cesium copper zirconium selenide CsCuZrSe₃ in Cmcm, hole-type charge carriers by r2SCAN + SOC (remark: The undoped crystal's own electrons and holes change the coefficient by 10 μV/K or more up to 10¹⁹ per cm³ at 600 K and up to 10¹⁹ at 900 K, and the second set's often at heavier doping and lower temperature too. Those values hang on the gap, and on giving electrons and holes the same relaxation time. r2SCAN usually makes a gap too narrow. HSE06 gives these bands a gap of 0.95 eV) → S at carrier concentration 1e+18 cm⁻³ and T = 600 K 223 μV/K, S at carrier concentration 1e+19 cm⁻³ and T = 600 K 339 μV/K, S at carrier concentration 1e+20 cm⁻³ and T = 600 K 161 μV/K, S at carrier concentration 1e+21 cm⁻³ and T = 600 K 45 μV/K
barium phosphide Ba₃P₄ in Fdd2, CB electrons by r2SCAN + SOC (remark: The undoped crystal's own electrons and holes change the coefficient by 10 μV/K or more up to 10¹⁸ per cm³ at 600 K and up to 10¹⁹ at 900 K, and the second set's often at heavier doping and lower temperature too. Those values hang on the gap, and on giving electrons and holes the same relaxation time. r2SCAN usually makes a gap too narrow. HSE06 gives these bands a gap of 1.09 eV) → S at carrier concentration 1e+18 cm⁻³ and T = 600 K -588 μV/K, S at carrier concentration 1e+19 cm⁻³ and T = 600 K -406 μV/K, S at carrier concentration 1e+20 cm⁻³ and T = 600 K -224 μV/K, S at carrier concentration 1e+21 cm⁻³ and T = 600 K -81 μV/K
CaSb₂O₄ in C2/m, hole-type charge carriers by HSE06 + SOC → S at carrier concentration 1e+18 cm⁻³ and T = 600 K 643 μV/K, S at carrier concentration 1e+19 cm⁻³ and T = 600 K 445 μV/K, S at carrier concentration 1e+20 cm⁻³ and T = 600 K 250 μV/K, S at carrier concentration 1e+21 cm⁻³ and T = 600 K 95 μV/K
ZrP₂S₆ in P4₂/m, CB electrons by r2SCAN + SOC → S at carrier concentration 1e+18 cm⁻³ and T = 600 K -576 μV/K, S at carrier concentration 1e+19 cm⁻³ and T = 600 K -379 μV/K, S at carrier concentration 1e+20 cm⁻³ and T = 600 K -197 μV/K, S at carrier concentration 1e+21 cm⁻³ and T = 600 K -78 μV/K
triclinic calcium arsenate fluoride apatite, CB electrons by r2SCAN + SOC → S at carrier concentration 1e+18 cm⁻³ and T = 600 K -494 μV/K, S at carrier concentration 1e+19 cm⁻³ and T = 600 K -298 μV/K, S at carrier concentration 1e+20 cm⁻³ and T = 600 K -125 μV/K
Cs2TlBiF6 in Fm-3m, holes by HSE06 + SOC → S at carrier concentration 1e+18 cm⁻³ and T = 600 K 459 μV/K, S at carrier concentration 1e+19 cm⁻³ and T = 600 K 265 μV/K, S at carrier concentration 1e+20 cm⁻³ and T = 600 K 103 μV/K
lanthanum silver tin sulfide La₃AgSnS₇ in P6₃, hole-type charge carriers by r2SCAN + SOC → S at carrier concentration 1e+18 cm⁻³ and T = 600 K 677 μV/K, S at carrier concentration 1e+19 cm⁻³ and T = 600 K 479 μV/K, S at carrier concentration 1e+20 cm⁻³ and T = 600 K 284 μV/K, S at carrier concentration 1e+21 cm⁻³ and T = 600 K 105 μV/K
Cu2BeGeS4 in I-42m, electrons by r2SCAN + SOC (remark: The undoped crystal's own electrons and holes change the coefficient by 10 μV/K or more up to 10¹⁸ per cm³ at 600 K and up to 10¹⁹ at 900 K, and the second set's often at heavier doping and lower temperature too. Those values hang on the gap, and on giving electrons and holes the same relaxation time. r2SCAN usually makes a gap too narrow. HSE06 gives these bands a gap of 1.53 eV) → S at carrier concentration 1e+18 cm⁻³ and T = 600 K -562 μV/K, S at carrier concentration 1e+19 cm⁻³ and T = 600 K -380 μV/K, S at carrier concentration 1e+20 cm⁻³ and T = 600 K -197 μV/K, S at carrier concentration 1e+21 cm⁻³ and T = 600 K -66 μV/K
Bi₂TeSe₂ in R3m, hole-type charge carriers by r2SCAN + SOC (remark: The undoped crystal's own electrons and holes change the coefficient by 10 μV/K or more up to 10¹⁸ per cm³ at 300 K, up to 10¹⁹ at 600 K and up to 10²⁰ at 900 K, and the second set's often at heavier doping and lower temperature too. Those values, of which some even have their sign reversed, hang on the gap, and on giving electrons and holes the same relaxation time. r2SCAN usually makes a gap too narrow. HSE06 gives these bands a gap of 0.05 eV) → S at carrier concentration 1e+19 cm⁻³ and T = 600 K 135 μV/K, S at carrier concentration 1e+20 cm⁻³ and T = 600 K 213 μV/K, S at carrier concentration 1e+21 cm⁻³ and T = 600 K 88 μV/K
AlSiP₃ in Pnma, hole-type charge carriers by r2SCAN + SOC (remark: The undoped crystal's own electrons and holes change the coefficient by 10 μV/K or more up to 10¹⁸ per cm³ at 600 K and up to 10¹⁹ at 900 K, and the second set's often at heavier doping and lower temperature too. Those values hang on the gap, and on giving electrons and holes the same relaxation time. r2SCAN usually makes a gap too narrow. HSE06 gives these bands a gap of 0.87 eV) → S at carrier concentration 1e+18 cm⁻³ and T = 600 K 442 μV/K, S at carrier concentration 1e+19 cm⁻³ and T = 600 K 389 μV/K, S at carrier concentration 1e+20 cm⁻³ and T = 600 K 197 μV/K, S at carrier concentration 1e+21 cm⁻³ and T = 600 K 38 μV/K
glycine sodium nitrate in Cc, hole-type charge carriers by HSE06 + SOC → S at carrier concentration 1e+18 cm⁻³ and T = 600 K 734 μV/K, S at carrier concentration 1e+19 cm⁻³ and T = 600 K 535 μV/K, S at carrier concentration 1e+20 cm⁻³ and T = 600 K 336 μV/K, S at carrier concentration 1e+21 cm⁻³ and T = 600 K 136 μV/K
strontium silver germanide SrAg₂Ge₂ in I4/mmm, hole-type charge carriers by r2SCAN + SOC (remark: The undoped crystal's own electrons and holes change the coefficient by 10 μV/K or more up to 10²⁰ per cm³ at 300 K, up to 10²¹ at 600 K and up to 10²¹ at 900 K, and the second set's often at heavier doping and lower temperature too. Those values hang on the overlap, and on giving electrons and holes the same relaxation time. r2SCAN can close a real gap) → S at carrier concentration 1e+18 cm⁻³ and T = 600 K 3 μV/K, S at carrier concentration 1e+19 cm⁻³ and T = 600 K 3 μV/K, S at carrier concentration 1e+20 cm⁻³ and T = 600 K 3 μV/K, S at carrier concentration 1e+21 cm⁻³ and T = 600 K 4 μV/K
gold gallium oxide AuGaO₂ in R3̄m, hole-type charge carriers by r2SCAN + SOC (remark: The undoped crystal's own electrons and holes change the coefficient by 10 μV/K or more up to 10¹⁸ per cm³ at 300 K, up to 10²⁰ at 600 K and up to 10²⁰ at 900 K, and the second set's often at heavier doping and lower temperature too. Those values hang on the gap, and on giving electrons and holes the same relaxation time. r2SCAN usually makes a gap too narrow. HSE06 gives these bands a gap of 0.94 eV) → S at carrier concentration 1e+18 cm⁻³ and T = 600 K 80 μV/K, S at carrier concentration 1e+19 cm⁻³ and T = 600 K 192 μV/K, S at carrier concentration 1e+20 cm⁻³ and T = 600 K 282 μV/K, S at carrier concentration 1e+21 cm⁻³ and T = 600 K 134 μV/K
GeNb₂O₆ in C2/c, hole-type charge carriers by HSE06 + SOC → S at carrier concentration 1e+18 cm⁻³ and T = 600 K 691 μV/K, S at carrier concentration 1e+19 cm⁻³ and T = 600 K 493 μV/K, S at carrier concentration 1e+20 cm⁻³ and T = 600 K 296 μV/K, S at carrier concentration 1e+21 cm⁻³ and T = 600 K 110 μV/K
Cu₂HgSiSe₂S₂ in C2, CB electrons by r2SCAN + SOC (remark: The undoped crystal's own electrons and holes change the coefficient by 10 μV/K or more up to 10¹⁸ per cm³ at 600 K and up to 10¹⁹ at 900 K, and the second set's often at heavier doping and lower temperature too. Those values hang on the gap, and on giving electrons and holes the same relaxation time. r2SCAN usually makes a gap too narrow. HSE06 gives these bands a gap of 1.19 eV) → S at carrier concentration 1e+18 cm⁻³ and T = 600 K -308 μV/K, S at carrier concentration 1e+19 cm⁻³ and T = 600 K -164 μV/K, S at carrier concentration 1e+20 cm⁻³ and T = 600 K -96 μV/K
scandium aluminum oxide Sc₃AlO₆ in R3̄, CB electrons by r2SCAN + SOC → S at carrier concentration 1e+18 cm⁻³ and T = 600 K -787 μV/K, S at carrier concentration 1e+19 cm⁻³ and T = 600 K -589 μV/K, S at carrier concentration 1e+20 cm⁻³ and T = 600 K -393 μV/K, S at carrier concentration 1e+21 cm⁻³ and T = 600 K -209 μV/K
Ag₂CdSiTe₂Se₂ in Fmm2, CB electrons by r2SCAN + SOC (remark: The undoped crystal's own electrons and holes change the coefficient by 10 μV/K or more up to 10¹⁸ per cm³ at 600 K and up to 10¹⁸ at 900 K, and the second set's often at heavier doping and lower temperature too. Those values hang on the gap, and on giving electrons and holes the same relaxation time. r2SCAN usually makes a gap too narrow. HSE06 gives these bands a gap of 0.91 eV) → S at carrier concentration 1e+18 cm⁻³ and T = 600 K -298 μV/K, S at carrier concentration 1e+19 cm⁻³ and T = 600 K -145 μV/K, S at carrier concentration 1e+20 cm⁻³ and T = 600 K -78 μV/K
TeSe3O9 in Cc, holes by HSE06 + SOC (remark: The holes are so heavy that they may hop rather than move in bands, which the calculation assumes) → S at carrier concentration 1e+18 cm⁻³ and T = 600 K 787 μV/K, S at carrier concentration 1e+19 cm⁻³ and T = 600 K 588 μV/K, S at carrier concentration 1e+20 cm⁻³ and T = 600 K 389 μV/K, S at carrier concentration 1e+21 cm⁻³ and T = 600 K 186 μV/K
alpha-quartz-type boron arsenate, hole-type charge carriers by HSE06 + SOC (remark: The holes are so heavy that they may hop rather than move in bands, which the calculation assumes) → S at carrier concentration 1e+18 cm⁻³ and T = 600 K 858 μV/K, S at carrier concentration 1e+19 cm⁻³ and T = 600 K 659 μV/K, S at carrier concentration 1e+20 cm⁻³ and T = 600 K 461 μV/K, S at carrier concentration 1e+21 cm⁻³ and T = 600 K 262 μV/K
AgCuCdSiTe₄ in I4̄, hole-type charge carriers by HSE06 + SOC → S at carrier concentration 1e+18 cm⁻³ and T = 600 K 542 μV/K, S at carrier concentration 1e+19 cm⁻³ and T = 600 K 346 μV/K, S at carrier concentration 1e+20 cm⁻³ and T = 600 K 166 μV/K, S at carrier concentration 1e+21 cm⁻³ and T = 600 K 68 μV/K
sodium barium tantalum oxide NaBa₃TaO₆ in R3̄c, CB electrons by r2SCAN + SOC → S at carrier concentration 1e+18 cm⁻³ and T = 600 K -682 μV/K, S at carrier concentration 1e+19 cm⁻³ and T = 600 K -484 μV/K, S at carrier concentration 1e+20 cm⁻³ and T = 600 K -288 μV/K, S at carrier concentration 1e+21 cm⁻³ and T = 600 K -104 μV/K
thorium nitride iodide in P4/nmm, hole-type charge carriers by HSE06 + SOC → S at carrier concentration 1e+18 cm⁻³ and T = 600 K 538 μV/K, S at carrier concentration 1e+19 cm⁻³ and T = 600 K 344 μV/K, S at carrier concentration 1e+20 cm⁻³ and T = 600 K 179 μV/K, S at carrier concentration 1e+21 cm⁻³ and T = 600 K 124 μV/K
DyAsS in Pnma, holes by DFT-HSE06 → S at carrier concentration 1e+18 cm⁻³ and T = 600 K -61 μV/K, S at carrier concentration 1e+19 cm⁻³ and T = 600 K -6 μV/K, S at carrier concentration 1e+20 cm⁻³ and T = 600 K 45 μV/K
SBN50 in P4/mmm, hole-type charge carriers by HSE06 + SOC → S at carrier concentration 1e+18 cm⁻³ and T = 600 K 817 μV/K, S at carrier concentration 1e+19 cm⁻³ and T = 600 K 619 μV/K, S at carrier concentration 1e+20 cm⁻³ and T = 600 K 420 μV/K, S at carrier concentration 1e+21 cm⁻³ and T = 600 K 222 μV/K
AgIn₂AsTe₂ in I4̄m2, hole-type charge carriers by HSE06 + SOC → S at carrier concentration 1e+18 cm⁻³ and T = 600 K 352 μV/K, S at carrier concentration 1e+19 cm⁻³ and T = 600 K 332 μV/K, S at carrier concentration 1e+20 cm⁻³ and T = 600 K 176 μV/K, S at carrier concentration 1e+21 cm⁻³ and T = 600 K 77 μV/K
Ba3Bi2MgO9 in P-3m1, electrons by HSE06 + SOC → S at carrier concentration 1e+18 cm⁻³ and T = 600 K -357 μV/K, S at carrier concentration 1e+19 cm⁻³ and T = 600 K -174 μV/K, S at carrier concentration 1e+20 cm⁻³ and T = 600 K -56 μV/K
SbP₃O₉ in Cc, hole-type charge carriers by HSE06 + SOC (remark: The holes are so heavy that they may hop rather than move in bands, which the calculation assumes) → S at carrier concentration 1e+18 cm⁻³ and T = 600 K 778 μV/K, S at carrier concentration 1e+19 cm⁻³ and T = 600 K 580 μV/K, S at carrier concentration 1e+20 cm⁻³ and T = 600 K 381 μV/K, S at carrier concentration 1e+21 cm⁻³ and T = 600 K 179 μV/K
MgAu2F8 in P21/c, electrons by r2SCAN + SOC → S at carrier concentration 1e+18 cm⁻³ and T = 600 K -772 μV/K, S at carrier concentration 1e+19 cm⁻³ and T = 600 K -574 μV/K, S at carrier concentration 1e+20 cm⁻³ and T = 600 K -375 μV/K, S at carrier concentration 1e+21 cm⁻³ and T = 600 K -176 μV/K
sodium gallate in Pna2₁, CB electrons by r2SCAN + SOC → S at carrier concentration 1e+18 cm⁻³ and T = 600 K -456 μV/K, S at carrier concentration 1e+19 cm⁻³ and T = 600 K -262 μV/K, S at carrier concentration 1e+20 cm⁻³ and T = 600 K -99 μV/K
α-tellurium dioxide, CB electrons by HSE06 + SOC → S at carrier concentration 1e+18 cm⁻³ and T = 600 K -732 μV/K, S at carrier concentration 1e+19 cm⁻³ and T = 600 K -533 μV/K, S at carrier concentration 1e+20 cm⁻³ and T = 600 K -336 μV/K, S at carrier concentration 1e+21 cm⁻³ and T = 600 K -148 μV/K
strontium selenide Sr₆Se₅ in C2/m, hole-type charge carriers by HSE06 + SOC → S at carrier concentration 1e+18 cm⁻³ and T = 600 K 78 μV/K, S at carrier concentration 1e+19 cm⁻³ and T = 600 K 551 μV/K, S at carrier concentration 1e+20 cm⁻³ and T = 600 K 367 μV/K, S at carrier concentration 1e+21 cm⁻³ and T = 600 K 163 μV/K
bismuth titanium oxide Bi₂TiO₅ in Pnma, CB electrons by r2SCAN + SOC → S at carrier concentration 1e+18 cm⁻³ and T = 600 K -718 μV/K, S at carrier concentration 1e+19 cm⁻³ and T = 600 K -520 μV/K, S at carrier concentration 1e+20 cm⁻³ and T = 600 K -322 μV/K, S at carrier concentration 1e+21 cm⁻³ and T = 600 K -133 μV/K